{"formula": "famatinite-type Cu3AsSe4", "xc": "PET-OMat-S (machine-learned potential)", "conventional cell volume (Z = 2) [Å³]": 353.4}
{"formula": "ZrP2S6", "sg": "Fdd2", "xc": "r2SCAN+rVV10", "cell volume [Å³]": 1907, "number of atoms in the cell": 72, "volume per atom [Å³]": 26.48}
{"formula": "Al3B2Sb5", "sg": "I-4m2", "xc": "SCAN", "unit-cell volume (Z = 2) [Å³]": 491.5}
{"formula": "Ti3Ga2N2", "sg": "R-3m", "xc": "r²SCAN", "unit cell volume (hexagonal axes) [Å³]": 265.9, "number of formula units Z": 3, "volume per atom [Å³]": 12.66}
{"formula": "RhIrZnIn", "sg": "F-43m", "xc": "r²SCAN", "volume of the conventional unit cell (Z = 4) [Å³]": 240.8}
{"formula": "Rb4Y2CdHfO8", "sg": "P312", "xc": "r2SCAN+rVV10", "unit cell volume (48 atoms) [Å³]": 775.2}
{"formula": "aluminium", "sg": "R-3m", "xc": "PBEsol", "cell volume V (hexagonal axes, 36 atoms) [Å³]": 834.6}
{"formula": "anti-rutile dititanium nitride", "xc": "r²SCAN", "volume of the conventional unit cell [Å³]": 73.62, "number of formula units Z": 2}